Simulation summary

Crystal, Space group, System, Method, Remark, Result
Li3NbS2Se2, "Cmm2, #35", +0.8% biaxial strain in the (100) plane, HSE06, -, a-axis length 8.446 Å; b-axis length 9.063 Å; lattice parameter c 6.230 Å; crystallographic density D_x 2.339 g cm⁻³; average distance from each atom to its closest neighbor 2.390 Å; minimum first-shell coordination distance d_min of Nb 2.258 Å
MgCu5, C2/m, -, r²SCAN, -, second-order elastic constant C11 194 GPa; second-order elastic constant C12 113 GPa; second-order elastic constant C13 73.7 GPa; second-order elastic constant C22 156 GPa; second-order elastic constant C23 111 GPa; second-order elastic constant C33 180 GPa
La2AgAu4Zn3, "P-4m2, #115", -, r²SCAN, -, zz component of the La electric-field-gradient tensor in its principal axis system -3.94 ×10²¹ V/m²; EFG asymmetry (La) 0.60; magnitude of the La quadrupole coupling constant 19.6 MHz; highest La NQR frequency 4.05 MHz; EFG asymmetry (Ag) 0.00
Ba2RhCu, "P6_3/mmc, #194", -, r2SCAN+rVV10, -, second-order elastic constant C11 59.1 GPa; second-order elastic constant C12 30.9 GPa; second-order elastic constant C13 5.5 GPa; second-order elastic constant C33 28.9 GPa; second-order elastic constant C44 0.9 GPa
RbHS (rubidium hydrogen sulfide), "Cmcm, #63", "at 3 GPa, started as Ama2", LDA, -, cell volume per atom 19.6 Å3/atom
RhPt6Ga, Fmmm, -, r²SCAN, -, μ_0M 0.076 T; spin polarization P at the Fermi energy 10 %
Ba2Mg3F10, "C2/m, #12", -, HSE06, -, high-frequency relative permittivity 2.18; refractive index 1.48; refractive index anisotropy (Δn) 0.011; reflectance in the transparent region below the gap 0.037; electronic polarizability α_e 13.4 Å³ per formula unit
Cr3BN, Cmcm, -, r²SCAN, -, rigidity modulus 150 GPa; elastic modulus (E) 360 GPa
C20H22O6, C2, -, r2SCAN+rVV10, -, rigidity modulus 5.1 GPa; elastic modulus (E) 13.8 GPa; Poisson ratio 0.35; crystallographic density D_x 1.48 g cm⁻³; bulk modulus 14.8 GPa; elastic anisotropy index Aᵁ 1.9
Au4InBi, F-43m, -, r²SCAN, -, plasma frequency 4.71 eV; root-mean-square Fermi velocity 7.52 ×10⁵ m/s; ρλ 17.6 ×10⁻¹⁶ Ω m²
Sr3Mg2Sn9, Immm, -, r²SCAN, -, imaginary part of the interband dielectric function at 0.5 eV 85; imaginary part of the interband dielectric function at 0.75 eV 53; imaginary part of the interband dielectric function at 1 eV 41; imaginary part of the interband dielectric function at 1.25 eV 39; imaginary part of the interband dielectric function at 1.5 eV 28; imaginary part of the interband dielectric function at 2 eV 21
C12H14O16Zn3 (zinc citrate dihydrate), "P-1, #2", -, r2SCAN+rVV10, -, rigidity modulus 13.0 GPa; elastic modulus (E) 32.3 GPa; Poisson ratio 0.24; crystallographic density D_x 2.45 g cm⁻³; bulk modulus 14.8 GPa; elastic anisotropy index Aᵁ 7.7
Xe (xenon), "R-3m, #166", at 4 GPa, optB88-vdW, -, ΔH relative to FCC -0.23 meV atom⁻¹
pyrite-type osmium disulfide, -, valence-band holes, HSE06 + spin-orbit coupling, -, thermoelectric power (TEP) at 600 K with doping of 1e+18 per cubic centimetre 462 μV K⁻¹; thermoelectric power (TEP) at 600 K with doping of 1e+19 per cubic centimetre 584 μV K⁻¹; thermoelectric power (TEP) at 600 K with doping of 1e+20 per cubic centimetre 392 μV K⁻¹; thermoelectric power (TEP) at 600 K with doping of 1e+21 per cubic centimetre 206 μV K⁻¹
CdHg2In3Sb3Te3, "Cm, #8", -, r²SCAN, -, cell volume per atom 35.4 Å3/atom
Cs3AsTe3, "P2_13, #198", (110) surface, r2SCAN+rVV10, -, specific surface energy 0.22 J m⁻²
MgHf2C, "P6_3/mmc, #194", -, r²SCAN, -, electronic DOS at the Fermi energy 0.53 per eV per atom
TlNiInF6, P312, -, LDA, doubtful: it includes the strain energy of another functional's geometry, formation energy per atom -2.15 eV per atom
Ba2PtGaO6, "R-3m, #166", -, r²SCAN, -, crystallographic density D_x 7.75 g cm⁻³
Y5PS5, C2/m, -, r²SCAN, -, second-order elastic constant C46 -0.5 GPa
Ba3Cu3Ga8, "Immm, #71", -, r²SCAN, -, unscreened free-electron (Drude) plasma energy 3.18 eV; minimum unscreened plasma energy over polarizations 2.96 eV; lowest-energy plasmon 11.41 eV; quasi-static Q_LSPR (−ε_1/ε_2) at 633 nm 0.01; α_s (opaque sample) 42 %; visible light transmission (VLT) through a 10 nm film 20 %
BaSm2O4, "Pnma, #62", -, r2SCANh, 4f moments left out, magnetization M 0.00 μ_B/atom
KLi2Pu2O7, "C2/m, #12", -, r²SCAN, -, cell volume per atom 13.4 Å3/atom
BaCdS2, Pnma, -, r2SCAN+rVV10, -, second-order elastic constant C44 30.6 GPa; second-order elastic constant C55 13.5 GPa; second-order elastic constant C66 27.5 GPa